Computed values

Crystal  Space group  Functional  Result
TiSiO4  P2/c, No. 13  BEEF-vdW  volume of the conventional unit cell (Z = 2) 110.2 Å³
TiLaAgO4  P4/nmm, No. 129  DFT (r2SCAN)  volume of the unit cell (14 atoms) 195.1 Å³
CrTiO3  R3c, No. 161  PET-OMat-S (machine-learned potential)  cell volume V (hexagonal axes) 331.3 Å³; number of atoms in the cell 30; volume per atom 11.04 Å³
NbZrTe4  C2/m, No. 12  r2SCAN+rVV10  conventional cell volume 345.1 Å³; number of formula units Z 2
NiCo3Si8  R-3m, No. 166  PET-OMat-S (machine-learned potential)  conventional cell volume (hexagonal axes) 463.3 Å³; number of formula units Z 3
Ga5NAs3Bi  R3m, No. 160  DFT (r2SCAN)  volume of the unit cell (hexagonal axes, 30 atoms) 661.1 Å³
NiPdF6  R-3  r2SCAN+U  unit cell volume (hexagonal axes) 281.3 Å³; number of atoms in the cell 24
MoTa7  Cmmm, No. 65  optPBE-vdW  unit-cell volume 288.3 Å³; number of formula units Z 2; volume per atom 18.02 Å³
ScSeCl  P63mc  r2SCAN+D3(BJ)-ATM  volume of the conventional unit cell (Z = 2) 149.9 Å³
Mo3CP  Cmcm, No. 63  DFT (r2SCAN)  unit-cell volume 255.4 Å³; number of atoms in the cell 20
HgMg4S5  R3m, No. 160  DFT (r2SCAN)  unit cell volume (hexagonal axes) 697.5 Å³; number of formula units Z 3; volume per atom 23.25 Å³
TiSrO3  R3m, No. 160  DFT-PBEsol  cell volume V (hexagonal axes, Z = 3) 178.0 Å³
InZr2CSb  P3m1, No. 156  DFT (r2SCAN)  volume of the unit cell (5 atoms) 110.1 Å³
Co2WGe2  Fmmm  r2SCAN+rVV10  unit cell volume (20 atoms) 262.8 Å³
BaTiO3  Amm2  DFT (r2SCAN)  unit cell volume 130.2 Å³; number of formula units Z 2
MgNi4Ga3  R-3m  DFT (r2SCAN)  cell volume (hexagonal axes, 24 atoms) 293.8 Å³
V2Te  P4/nmm, No. 129  r2SCAN+rVV10  unit cell volume (Z = 2) 108.7 Å³
VTlO3  Pbcm, No. 57  hybrid DFT (HSE06)  unit cell volume (20 atoms) 351.8 Å³; volume per atom 17.59 Å³
W6In4N9  P-62m, No. 189  r2SCAN+rVV10  unit cell volume (Z = 1) 276.1 Å³; volume per atom 14.53 Å³
In2PAs  Pmm2, No. 25  PET-OMAD-S+D3(BJ) (machine-learned potential)  volume of the unit cell 311.9 Å³; number of atoms in the cell 12
Ge3C  P3m1  DFT (LDA)  unit cell volume (8 atoms) 130.0 Å³
TaTe4  P4/mcc, No. 124  DFT-PBE  cell volume (Z = 2) 311.1 Å³; volume per atom 31.11 Å³
RbTiO2(OH)  Pm  DFT (r2SCAN)  unit cell volume 84.00 Å³; number of formula units Z 1
Ga3In8  C2/m, No. 12  DFT-PBEsol  unit cell volume (Z = 2) 509.7 Å³